{"compound": "ordered Mg0.25Hg0.75Se", "space_group": "P-43m", "system": "p-type transport", "method": "HSE06 with spin–orbit coupling", "(PF/τ)_max (300 K) [×10¹⁰ W/(m K² s)]": 6.8, "(PF/τ)_max (600 K) [×10¹⁰ W/(m K² s)]": 27, "(PF/τ)_max (900 K) [×10¹⁰ W/(m K² s)]": 53}
{"compound": "MgGa4O7", "space_group": "C2/c", "system": "conduction-band electrons", "method": "HSE06 with spin–orbit coupling", "(PF/τ)_max (300 K) [×10¹⁰ W/(m K² s)]": 2.4, "(PF/τ)_max (600 K) [×10¹⁰ W/(m K² s)]": 6.7, "(PF/τ)_max (900 K) [×10¹⁰ W/(m K² s)]": 12}
{"compound": "WSeS", "space_group": "P-3m1", "system": "conduction-band electrons", "method": "HSE06 with spin–orbit coupling", "(PF/τ)_max (300 K) [×10¹⁰ W/(m K² s)]": 18, "(PF/τ)_max (600 K) [×10¹⁰ W/(m K² s)]": 54, "(PF/τ)_max (900 K) [×10¹⁰ W/(m K² s)]": 89}
{"compound": "Ba2B10O17", "space_group": "P-1", "system": "electrons", "method": "r²SCAN with spin–orbit coupling", "(PF/τ)_max (300 K) [×10¹⁰ W/(m K² s)]": 2.2}
{"compound": "Rb4H4Te2O10·10H2O", "space_group": "P-1", "system": "electrons", "method": "r²SCAN with spin–orbit coupling", "(PF/τ)_max (300 K) [×10¹⁰ W/(m K² s)]": 3.5, "(PF/τ)_max (600 K) [×10¹⁰ W/(m K² s)]": 8.3, "(PF/τ)_max (900 K) [×10¹⁰ W/(m K² s)]": 12}
{"compound": "Ag2InGaS4", "space_group": "I-4", "system": "p-type transport", "method": "r²SCAN with spin–orbit coupling", "remark": "The undoped crystal's own electrons and holes change the coefficient by 10 μV/K or more up to 10¹⁸ per cm³ at 900 K, and the second set's often at heavier doping and lower temperature too. Those values hang on the gap, and on giving electrons and holes the same relaxation time. r2SCAN usually makes a gap too narrow. HSE06 gives these bands a gap of 1.83 eV", "(PF/τ)_max (300 K) [×10¹⁰ W/(m K² s)]": 13, "(PF/τ)_max (600 K) [×10¹⁰ W/(m K² s)]": 33, "(PF/τ)_max (900 K) [×10¹⁰ W/(m K² s)]": 46}
{"compound": "TiSnF6", "space_group": "C2/c", "system": "p-type transport", "method": "HSE06 with spin–orbit coupling", "(PF/τ)_max (300 K) [×10¹⁰ W/(m K² s)]": 13}
{"compound": "NbP2", "space_group": "C2/m", "system": "holes", "method": "HSE06 with spin–orbit coupling", "(PF/τ)_max (300 K) [×10¹⁰ W/(m K² s)]": 8.8, "(PF/τ)_max (600 K) [×10¹⁰ W/(m K² s)]": 25, "(PF/τ)_max (900 K) [×10¹⁰ W/(m K² s)]": 38}
{"compound": "Ba2LaInO5", "space_group": "Cmc21", "system": "p-type transport", "method": "r²SCAN with spin–orbit coupling", "(PF/τ)_max (300 K) [×10¹⁰ W/(m K² s)]": 7.3, "(PF/τ)_max (600 K) [×10¹⁰ W/(m K² s)]": 11, "(PF/τ)_max (900 K) [×10¹⁰ W/(m K² s)]": 12}
{"compound": "anticotunnite Cs2S", "system": "p-type transport", "method": "r²SCAN with spin–orbit coupling", "(PF/τ)_max (300 K) [×10¹⁰ W/(m K² s)]": 13, "(PF/τ)_max (600 K) [×10¹⁰ W/(m K² s)]": 19, "(PF/τ)_max (900 K) [×10¹⁰ W/(m K² s)]": 19}
{"compound": "LiBaAs", "space_group": "P-6m2", "system": "holes", "method": "HSE06 with spin–orbit coupling", "(PF/τ)_max (300 K) [×10¹⁰ W/(m K² s)]": 7.5, "(PF/τ)_max (600 K) [×10¹⁰ W/(m K² s)]": 22, "(PF/τ)_max (900 K) [×10¹⁰ W/(m K² s)]": 39}
{"compound": "BaCu2P4", "space_group": "Fddd", "system": "conduction-band electrons", "method": "r²SCAN with spin–orbit coupling", "remark": "The undoped crystal's own electrons and holes change the coefficient by 10 μV/K or more up to 10²¹ per cm³ at 300 K, up to 10²¹ at 600 K and up to 10²¹ at 900 K, and the second set's often at heavier doping and lower temperature too. Those values, of which some even have their sign reversed, hang on the overlap, and on giving electrons and holes the same relaxation time. r2SCAN can close a real gap. HSE06 gives these bands no gap", "(PF/τ)_max (300 K) [×10¹⁰ W/(m K² s)]": 1.1, "(PF/τ)_max (600 K) [×10¹⁰ W/(m K² s)]": 3.3, "(PF/τ)_max (900 K) [×10¹⁰ W/(m K² s)]": 4.7}
{"compound": "InSe2", "space_group": "C2/m", "system": "p-type transport", "method": "HSE06 with spin–orbit coupling", "(PF/τ)_max (300 K) [×10¹⁰ W/(m K² s)]": 11, "(PF/τ)_max (600 K) [×10¹⁰ W/(m K² s)]": 26, "(PF/τ)_max (900 K) [×10¹⁰ W/(m K² s)]": 42}
{"compound": "orthorhombic Sb2S3", "system": "p-type transport", "method": "HSE06 with spin–orbit coupling", "(PF/τ)_max (300 K) [×10¹⁰ W/(m K² s)]": 8.7, "(PF/τ)_max (600 K) [×10¹⁰ W/(m K² s)]": 22, "(PF/τ)_max (900 K) [×10¹⁰ W/(m K² s)]": 37}
{"compound": "ZnBe3Se4", "space_group": "P-43m", "system": "conduction-band electrons", "method": "r²SCAN with spin–orbit coupling", "(PF/τ)_max (300 K) [×10¹⁰ W/(m K² s)]": 9.7, "(PF/τ)_max (600 K) [×10¹⁰ W/(m K² s)]": 26, "(PF/τ)_max (900 K) [×10¹⁰ W/(m K² s)]": 48}
{"compound": "InSbS3", "space_group": "Pnma", "system": "conduction-band electrons", "method": "r²SCAN with spin–orbit coupling", "(PF/τ)_max (300 K) [×10¹⁰ W/(m K² s)]": 5.5, "(PF/τ)_max (600 K) [×10¹⁰ W/(m K² s)]": 14, "(PF/τ)_max (900 K) [×10¹⁰ W/(m K² s)]": 24}
{"compound": "CdInSbSe", "space_group": "R3m", "system": "conduction-band electrons", "method": "HSE06 with spin–orbit coupling", "highest power factor normalised by the relaxation time at 600 K with a Seebeck coefficient of magnitude no less than 100 microvolts per K [×10¹⁰ W/(m K² s)]": 2.6, "highest power factor normalised by the relaxation time at 900 K with a Seebeck coefficient of magnitude no less than 100 microvolts per K [×10¹⁰ W/(m K² s)]": 5.3}
{"compound": "Ag2HgSnSe4", "space_group": "Pmn21", "system": "electrons", "method": "HSE06 with spin–orbit coupling", "(PF/τ)_max (300 K) [×10¹⁰ W/(m K² s)]": 0.89, "(PF/τ)_max (600 K) [×10¹⁰ W/(m K² s)]": 2.7, "(PF/τ)_max (900 K) [×10¹⁰ W/(m K² s)]": 5.1}
{"compound": "BaIn2P2", "space_group": "P21/m", "system": "conduction-band electrons", "method": "HSE06 with spin–orbit coupling", "(PF/τ)_max (300 K) [×10¹⁰ W/(m K² s)]": 4.5, "(PF/τ)_max (600 K) [×10¹⁰ W/(m K² s)]": 10, "(PF/τ)_max (900 K) [×10¹⁰ W/(m K² s)]": 16}
{"compound": "ordered Mg0.25Hg0.75Te", "space_group": "P-43m", "system": "conduction-band electrons", "method": "r²SCAN with spin–orbit coupling", "remark": "The undoped crystal's own electrons and holes change the coefficient by 10 μV/K or more up to 10¹⁸ per cm³ at 600 K and up to 10¹⁸ at 900 K, and the second set's often at heavier doping and lower temperature too. Those values hang on the gap, and on giving electrons and holes the same relaxation time. r2SCAN usually makes a gap too narrow. HSE06 gives these bands a gap of 0.48 eV", "highest power factor normalised by the relaxation time at 600 K with a Seebeck coefficient of magnitude no less than 100 microvolts per K [×10¹⁰ W/(m K² s)]": 1.8, "highest power factor normalised by the relaxation time at 900 K with a Seebeck coefficient of magnitude no less than 100 microvolts per K [×10¹⁰ W/(m K² s)]": 3.9}
{"compound": "Ba4In6O13", "space_group": "Iba2", "system": "conduction-band electrons", "method": "r²SCAN with spin–orbit coupling", "remark": "The undoped crystal's own electrons and holes change the coefficient by 10 μV/K or more up to 10¹⁸ per cm³ at 900 K, and the second set's often at heavier doping and lower temperature too. Those values hang on the gap, and on giving electrons and holes the same relaxation time. r2SCAN usually makes a gap too narrow. HSE06 gives these bands a gap of 1.65 eV", "(PF/τ)_max (300 K) [×10¹⁰ W/(m K² s)]": 2.1, "(PF/τ)_max (600 K) [×10¹⁰ W/(m K² s)]": 5.8, "(PF/τ)_max (900 K) [×10¹⁰ W/(m K² s)]": 10}
{"compound": "HfZrSeS5", "space_group": "Pm", "system": "p-type transport", "method": "HSE06 with spin–orbit coupling", "(PF/τ)_max (300 K) [×10¹⁰ W/(m K² s)]": 14, "(PF/τ)_max (600 K) [×10¹⁰ W/(m K² s)]": 27, "(PF/τ)_max (900 K) [×10¹⁰ W/(m K² s)]": 39}
{"compound": "BaIrIn4", "space_group": "Pmma", "system": "holes", "method": "HSE06 with spin–orbit coupling", "(PF/τ)_max (300 K) [×10¹⁰ W/(m K² s)]": 1.0, "(PF/τ)_max (600 K) [×10¹⁰ W/(m K² s)]": 2.3, "(PF/τ)_max (900 K) [×10¹⁰ W/(m K² s)]": 3.8}
{"compound": "Tl3SbS3", "space_group": "R3m", "system": "conduction-band electrons", "method": "r²SCAN with spin–orbit coupling", "(PF/τ)_max (300 K) [×10¹⁰ W/(m K² s)]": 8.1, "(PF/τ)_max (600 K) [×10¹⁰ W/(m K² s)]": 24, "(PF/τ)_max (900 K) [×10¹⁰ W/(m K² s)]": 40}